C2Ge8SiSn [Cm] by DFT-r2SCAN → volume of the conventional unit cell 470.6 Å³, number of formula units Z 2, volume per atom 19.61 Å³
intermetallic LaMnPb [P4/nmm] by SevenNet-0 (machine-learned potential) (remark: not the ground state) → conventional cell volume 163.8 Å³, number of atoms in the cell 6, volume per atom 27.30 Å³
zinc-blende Si0.5Ge0.5 by DFT-r2SCAN → volume of the conventional unit cell 171.2 Å³, number of atoms in the cell 8
cadmium zinc selenide Cd2ZnSe3 [I-4m2] by SevenNet-l3i5 (machine-learned potential) → unit-cell volume 332.8 Å³, number of formula units Z 2
Ta3Ni2 [I4/mmm] by PET-OMat-S (machine-learned potential) → volume of the unit cell 152.9 Å³, number of formula units Z 2
bismuth indium telluride BiIn3Te6 [Pnma] by r²SCAN+rVV10 → conventional cell volume (40 atoms) 1428 Å³, volume per atom 35.70 Å³
GeHfO8Si2 [Immm] by MS2 → cell volume V 224.1 Å³, number of formula units Z 2, volume per atom 9.337 Å³
iron thallium arsenide FeTlAs [P-1] by DFT-r2SCAN → conventional cell volume (Z = 4) 272.9 Å³
NaS4SbSr2 [Cm] by r²SCAN+rVV10 → cell volume (16 atoms) 420.2 Å³, volume per atom 26.26 Å³
Fe2S7Sb2Sr8 [C2/m] by r²SCAN+rVV10 → unit cell volume 1013 Å³, number of atoms in the cell 38
yttrium zirconium sulfide Y2ZrS5 [Cmcm] by r²SCAN+rVV10 → volume of the unit cell (Z = 4) 857.9 Å³
AlGa5N5P [P3m1] by PET-OMAD-S (machine-learned potential) → volume of the conventional unit cell 148.8 Å³, number of formula units Z 1